| formula | space group | system | method | result |
|---|---|---|---|---|
| Nb4WMo3 | P4/mmm | (001) surface, ending in Nb over Mo, Nb, Mo, Nb and W | DFT-r2SCAN | work function Φ 3.8 eV |
| Co5 K1 Se8 | No. 12 | - | DFT-r2SCAN | nearest-neighbour bond length d(Co–Se) 2.33 Å; nearest-neighbour bond length d(K–Se) 3.34 Å |
| O3 Sn1 Zr1 | No. 99 | -0.5% uniaxial strain along [110] | WC | theoretical energy gap 1.3 eV |
| Be2 Cu1 Ga1 Te4 | No. 121 | - | DFT-r2SCAN | wavenumber of the lowest-lying optical phonon at the Brillouin zone centre (negative if imaginary) 78.89 cm⁻¹; mean clamped-ion dielectric constant 8.675; mean long-wavelength refractive index 2.945 |
| In5 Ir1 Yb1 | No. 123 | - | DFT-r2SCAN | 400–700 nm absorption cross section per volume of a sphere in water in the small-particle limit 15 μm²/μm³; 700–1350 nm absorption cross section per volume of a sphere in water in the small-particle limit 4.6 μm²/μm³ |
| ordered Cd₀.₃₇₅Zn₀.₆₂₅Br₂(100) slab | No. 5 | - | r2SCAN+rVV10 | surface ionization potential (IP) 6.8 eV |
| H9 Li5 Pt2 | No. 140 | n-type carriers | HSE06 + SOC | (PF/τ)_max (300 K) 2.9 ×10¹⁰ W/(m K² s); (PF/τ)_max (600 K) 8.1 ×10¹⁰ W/(m K² s); (PF/τ)_max (900 K) 15 ×10¹⁰ W/(m K² s) |
| ordered Ge₂.₅Si₁.₅C | No. 160 | - | DFT-PBEsol | wavenumber of the lowest-lying optical phonon at the Brillouin zone centre (negative if imaginary) 53.46 cm⁻¹ |